Simulation summary

Calculations on hexagonal antiperovskite BiBa3N with r2SCAN yield a unit cell volume of 343.9 Å³, a number of atoms in the cell of 10 and a volume per atom of 34.39 Å³.
Calculations on Hf7InCsO16 in P1 with r2SCAN yield a unit cell volume of 380.8 Å³ and a number of formula units Z of 1.
Calculations on La2O3 in P-3m1 with PET-MAD-S 1.6 (machine-learned potential) yield a unit cell volume (Z = 1) of 81.48 Å³ and a volume per atom of 16.30 Å³.
With revTPSS, we obtain for germanium a unit cell volume of 173.0 Å³ and a number of atoms in the cell of 8.
Calculations on RbCsBr2Cl4 in R-3m with PET-MAD-S 1.6 (machine-learned potential) yield a unit cell volume (hexagonal axes) of 774.9 Å³, a number of atoms in the cell of 24 and a volume per atom of 32.29 Å³.
Calculations on LiBaCeCl6 in P-31c with r2SCAN+U yield a unit cell volume (Z = 2) of 553.7 Å³ and a volume per atom of 30.76 Å³.
With r2SCAN, we obtain for Al3NiRu2 in Cmmm a unit cell volume (Z = 2) of 153.4 Å³ and a volume per atom of 12.78 Å³.
Calculations on KZr8N4Te8 in R-3m with r2SCAN yield a unit cell volume (hexagonal axes, Z = 3) of 1605 Å³.
Calculations on Al3PSb2 in I-4m2 with PBEsol yield a unit cell volume of 312.9 Å³ and a number of formula units Z of 2.
Calculations on AlGaO2 in R-3m with r2SCAN yield a unit cell volume (hexagonal axes) of 123.6 Å³ and a number of formula units Z of 3.
Calculations on Ga2Zn3CdAg2S8 in P1 with SevenNet-0 (machine-learned potential) yield a unit cell volume of 350.5 Å³ and a number of formula units Z of 1.
With HSE06, we obtain for CaGeSeO6 in P312 a unit cell volume (9 atoms) of 104.1 Å³ and a volume per atom of 11.57 Å³.
With r2SCAN, we obtain for RhNiY4 in C2/c a unit cell volume of 598.8 Å³ and a number of atoms in the cell of 24.
With MACE-MPA-0 (machine-learned potential), we obtain for GaAlLa2O6 in R-3 a unit cell volume (hexagonal axes, 30 atoms) of 349.3 Å³ and a volume per atom of 11.64 Å³.
Calculations on trigonal iridium ditelluride with LDA yield a unit cell volume (3 atoms) of 70.50 Å³.
With r2SCAN, we obtain for Pr3Lu3CrSbTe in Pnnm a unit cell volume (36 atoms) of 1086 Å³ and a volume per atom of 30.18 Å³.